First-principles data

When Au2Hf (I4/mmm) is calculated with PET-OMATPES (a learned potential that was trained on r2SCAN), at its own relaxed structure and not DFT's, the unit-cell volume (6 atoms) is 109.6 Å³ and the volume per atom is 18.26 Å³.

We ran r2SCAN+rVV10 on PdCsSb (P4/nmm) and found that its unit-cell volume is 191.6 Å³, its number of formula units Z is 2 and its volume per atom is 31.94 Å³.

When ReNb3 (Pm-3n) is calculated with r2SCAN, the unit-cell volume is 138.2 Å³ and the number of atoms in the cell is 8.

When In2Co2Sr (I4/mmm) is calculated with r2SCAN, the unit-cell volume (10 atoms) is 203.7 Å³.